Calculations on W3Mo4Cr intermetallic (space group P4/mmm) with r²SCAN yield a Cr spin moment magnitude (with SOC) of 0.69 Bohr magnetons and a total spin mag. moment incl. SO coupling of 0.21 μB per formula unit.
Calculations on La2NpO6 (space group C2/m) with r²SCAN yield a Np spin moment magnitude (with SOC) of 0.89 Bohr magnetons and a total spin mag. moment incl. SO coupling of 0.95 μB per formula unit.
Calculations on V2RhPt5 intermetallic (space group Pbam) with r²SCAN yield a V spin moment magnitude (with SOC) of 1.56 Bohr magnetons, a Rh spin moment magnitude (with SOC) of 0.51 Bohr magnetons, a Pt spin moment magnitude (with SOC) of 0.15 Bohr magnetons and a total spin mag. moment incl. SO coupling of 2.08 μB per formula unit.
Calculations on the rubidium silver neptunium oxide Rb4AgNp3O12 (space group Im-3m) with r²SCAN+U yield an Ag spin moment magnitude (with SOC) of 0.19 Bohr magnetons and a Np spin moment magnitude (with SOC) of 0.97 Bohr magnetons.
With r²SCAN, we obtain for the thallium rhodium tungsten oxide Tl2RhW3O12 (space group C2/m) a Rh spin moment magnitude (with SOC) of 0.48 Bohr magnetons and a total spin mag. moment incl. SO coupling of 0.98 μB per formula unit.
With r²SCAN, we obtain for the cesium osmium fluoride CsOsF6 (space group R-3) an Os spin moment magnitude (with SOC) of 1.37 Bohr magnetons.
With r²SCAN+rVV10, we obtain for K2Li2PaSe4 (space group C2/m) a Pa spin moment magnitude (with SOC) of 0.89 Bohr magnetons.
Calculations on HfTiNb2 intermetallic (space group F-43m) with r²SCAN yield a Hf spin moment magnitude (with SOC) of 0.21 Bohr magnetons, a Ti spin moment magnitude (with SOC) of 1.11 Bohr magnetons and a total spin mag. moment incl. SO coupling of 1.45 μB per formula unit.
With r²SCAN, we obtain for the thallium ruthenium fluoride TlRuF6 (space group R-3m) a Ru spin moment magnitude (with SOC) of 1.61 Bohr magnetons.
With r²SCAN, we obtain for CoRu4Ir4 intermetallic (space group I4/mmm) a Co spin moment magnitude (with SOC) of 1.69 Bohr magnetons and a total spin mag. moment incl. SO coupling of 1.53 μB per formula unit.
Calculations on the plutonium vanadium chloride PuVCl5 (space group P21/m) with r²SCAN+U+rVV10 yield a Pu spin moment magnitude (with SOC) of 4.52 Bohr magnetons and a V spin moment magnitude (with SOC) of 2.49 Bohr magnetons.
Calculations on CsTlNpSe3 (space group P21/m) with r²SCAN+rVV10 yield a Np spin moment magnitude (with SOC) of 2.85 Bohr magnetons.
With r²SCAN+U+rVV10, we obtain for Fe2SnCl8 (space group C2/m) a Fe spin moment magnitude (with SOC) of 3.84 Bohr magnetons and a Cl spin moment magnitude (with SOC) of 0.14 Bohr magnetons.
Calculations on the lithium chromium tin fluoride Li2CrSnF6 (space group P1) with r²SCAN+U yield a Cr spin moment magnitude (with SOC) of 3.05 Bohr magnetons.
With r²SCAN+U, we obtain for the thallium plutonium chloride Tl2PuCl6 (space group C2/m) a Pu spin moment magnitude (with SOC) of 3.68 Bohr magnetons and a total spin mag. moment incl. SO coupling of 3.85 μB per formula unit.
With r²SCAN, we obtain for CrMn3Ir12 intermetallic (space group P4/mmm) a Cr spin moment magnitude (with SOC) of 2.17 Bohr magnetons, a Mn spin moment magnitude (with SOC) of 3.42 Bohr magnetons and a total spin mag. moment incl. SO coupling of 3.83 μB per formula unit.